First-principles data

Task: estimate the BEEF-vdW, on RPBE's structures result for the (0001) surface of ScRh<sub>4</sub>In<sub>4</sub> (R-3m).
Answer: ΔE<sub>ads</sub> of H* (DFT, BEEF-vdW) -0.08 eV, BEEF-vdW-computed energy of adsorption for CH<sub>3</sub> 0.80 eV and BEEF-vdW adsorption energy of H relative to that of CH<sub>3</sub> -0.88 eV